Computed values

hexagonal close-packed Y by LDA => volume of the unit cell 59.80 Å³, number of atoms in the cell 2